Calculated properties

At the PBEsol+DMFT level, Ni₃Te₄ (R3̄m) shows a γ of 10.738 mJ/(mol K²).

According to PBEsol+DMFT, CoAg4Cu3 (P3m1) (-0.75% biaxial strain in the (10-10) plane) has a γ of 78.776 mJ/(mol K²).

According to PBEsol+DMFT, a (101)-oriented CaCo₂Sn₂ surface (I4/mmm) (3.9 Å film) has a γ of 38.140 mJ/(mol K²).

At the PBEsol+DMFT level, CoTi₈Zn₃ (P4/mmm) (+4.5% shear strain between [110] and [001]) shows a γ of 31.61 mJ/(mol K²).

According to PBEsol+DMFT, WNi7 (I4/mmm) has a γ of 28.976 mJ/(mol K²).

At the PBEsol+DMFT level, BaLa₂Ni₂O₈Sr (Amm2) shows a γ of 21.29 mJ/(mol K²).

According to PBEsol+DMFT, W8Co (I4/mmm) (on the lattice of V8Co) has a γ of 25.884 mJ/(mol K²).

According to PBEsol+DMFT, BaCoNiP2 (I-4m2) has a γ of 12.635 mJ/(mol K²).

At the PBEsol+DMFT level, Al₂CoCuRu₂Ti₂ (P4̄m2) shows a γ of 12.056 mJ/(mol K²).

At the PBEsol+DMFT level, Al₄C₂Fe₃MnY₂ (Fmmm) shows a γ of 24.68 mJ/(mol K²).

At the PBEsol+DMFT level, TaWFe4 (P-3m1) shows a γ of 39.054 mJ/(mol K²).

At the PBEsol+DMFT level, ordered TiSi₀.₅Ge₀.₅ (P2₁/c) (2 + 2 superlattice) shows a γ of 1.208 mJ/(mol K²).

At the PBEsol+DMFT level, In₃Ru₂Ta₃ (P6̄2m) shows a γ of 9.232 mJ/(mol K²).

According to PBEsol+DMFT, Fe₃OsTa₄ (P4/mmm) has a γ of 85.52 mJ/(mol K²).

At the PBEsol+DMFT level, CoCu₃Pt₄ (P4/mmm) shows a γ of 74.152 mJ/(mol K²).

At the PBEsol+DMFT level, NbMoSi (Pnma) shows a γ of 6.264 mJ/(mol K²).

At the PBEsol+DMFT level, Cr₄N (Cmmm) shows a γ of 20.600 mJ/(mol K²).

According to PBEsol+DMFT, BCV₂ (Amm2) has a γ of 6.080 mJ/(mol K²).

According to PBEsol+DMFT, Mo2In2C (P63/mmc) (-1% biaxial strain in the (0001) plane) has a γ of 5.170 mJ/(mol K²).

According to PBEsol+DMFT, Co₄Ir₃Ni (P4mm) has a γ of 72.408 mJ/(mol K²).

At the PBEsol+DMFT level, a (100)-oriented Mo₂O₆W surface (P4₂/mnm) (7.4 Å film) shows a γ of 15.975 mJ/(mol K²).

At the PBEsol+DMFT level, a sheet of VSe2 (Cmce) (1 layer) shows a γ of 17.172 mJ/(mol K²).

According to PBEsol+DMFT, HfNbCGe (P-3m1) has a γ of 3.460 mJ/(mol K²).

According to PBEsol+DMFT, an ultrathin sheet of BiPd₅Se₂ (I4/mmm) (2 layers) has a γ of 10.536 mJ/(mol K²).